Calculations on a configurationally random alloy of Nb0.733Ti0.267C in Fm-3m, No. 225 with r²SCAN yield an energy of formation of -0.75 eV per atom.
With r2SCAN+rVV10, we obtain for Li2PaPuCl8 in P-1 an energy of formation of -2.21 eV per atom.
With r²SCAN, we obtain for Cs2MgGeO4 in Pc an energy above hull of 0.0 meV/atom, a cohesive energy of 4.46 eV/atom and a density of 4.82 g/cm³.
With r²SCAN, we obtain for Cu2SnO3 in Imm2, No. 44 a field gradient Vzz (Cu) of 8.58 ×10²¹ V/m², a field gradient's asymmetry (Cu) of 0.05, a quadrupole coupling size (Cu) of 45.6 MHz, a highest NQR line (Cu) of 22.8 MHz, a field gradient Vzz (Sn) of 8.07 ×10²¹ V/m² and a field gradient's asymmetry (Sn) of 0.02.
Calculations on TlHgAlF6 in Imma, No. 74 with r2SCAN shifted to the HSE06 gap yield an onset of direct absorption at 1 per μm of 4.53 eV, a calculated onset above band gap of 0.24 eV, an onset of direct absorption at 10 per μm of 4.69 eV, a direct absorption at 589 nm of 0.00 per μm and an efficiency of an ideal solar cell 0.5 μm thick by direct absorption of 0.0 %.
With r2SCAN+rVV10, we obtain for ordered Hf0.5Zr0.5S2 in P2/m, No. 10 (-3% uniaxial strain along [010], other dimensions held) an energy relative to the unstrained cell of 9.949 meV/atom and a uniaxial stress, positive in tension of -4.790 GPa.
Calculations on LaPd6Pt6 in Immm, No. 71 with r²SCAN yield an energy of formation of -0.36 eV per atom.
With r2SCAN+rVV10 shifted to the HSE06 gap, we obtain for InIBr in C2, No. 5 a refractive index at long wavelengths of 2.13, an electronic permittivity of 4.53, a refractive index at 589 nm of 2.26, a birefringence at long wavelengths of 0.189, a birefringence at 589 nm of 0.252 and a Abbe number of 11.